Calculated properties

| crystal | space group | functional | remark | result |
|---|---|---|---|---|
| C12H23NO4 | No. 9 | r2SCAN+rVV10 | - | average atomic basin volume of carbon from Bader analysis 7.7 Å³; average atomic basin volume of hydrogen from Bader analysis 6.1 Å³; average atomic basin volume of oxygen from Bader analysis 17.3 Å³; average atomic basin volume of nitrogen from Bader analysis 10.6 Å³ |
| NbVO5 | No. 62 | DD-RSH-CAM with spin-orbit coupling | - | calculated band gap 4.58 eV |
| MgPd4Au | No. 65 | r²SCAN | - | ρλ figure of merit along the worst transport axis 12.3 ×10⁻¹⁶ Ω m² |
| YCrNbO7 | P-1 | r2SCAN+rVV10 | - | E_f -2.76 eV per atom |
| Ti2FeIr | No. 123 | r²SCAN | - | volume dependence of the magnetic moment, ∂ln m/∂ln V 2.78; bulk modulus under hydrostatic loading 185 GPa |
| YPd3Al2 | No. 191 | r²SCAN | - | calculated band gap 0.00 eV |
| Bi2AsN | No. 123 | HSE06 | doubtful | mean carrier speed at the Fermi energy 5.271 10⁵ m/s |
| Ru in Cu at 500 K | - | r²SCAN | - | grain boundary segregation free energy -0.175 eV; E_seg,min -0.251 eV; excess volume per solute atom 3.06 Å³ |